Simulation summary

Formula & Symmetry & Theory & Result \\
\hline
hexagonal Sr$_{2}$Ni$_{2}$AsP & P-6m2, #187 & DFT-r2SCAN & P 3p electron count per atom (filled states) 4.4; band center ε_3p − E$_{F}$ of occupied P states -3.01 eV \\
FePtTe4 & P2/m & r2SCAN+rVV10 & Fe 3d electron count per atom (filled states) 6.7; band center ε_3d − E$_{F}$ of occupied Fe states -2.55 eV; Pt 5d electron count per atom (filled states) 8.9; band center ε_5d − E$_{F}$ of occupied Pt states -4.15 eV; Te 5s electron count per atom (filled states) 1.9; band center ε_5s − E$_{F}$ of occupied Te states -11.70 eV \\
orthorhombic NaCaF$_{3}$ & Pnma, #62 & DFT-r2SCAN & F 2p electron count per atom (filled states) 5.8; fluorine 2p band centre (filled states only, valence band top at zero) -0.75 eV \\
orthorhombic Ag$_{2}$InSiTe$_{4}$ & Fmm2, #42 & r2SCAN+rVV10 & Te 5s electron count per atom (filled states) 1.8; band center ε_5s − E$_{F}$ of occupied Te states -11.92 eV; Te 5p electron count per atom (filled states) 4.4; band center ε_5p − E$_{F}$ of occupied Te states -3.38 eV \\